DFT results

Task: estimate the B3LYP result for delafossite copper(I) gallium oxide [R-3m, no. 166] (remark: the highest polar mode's).
Answer: ωTO(Γ) 599 cm^-1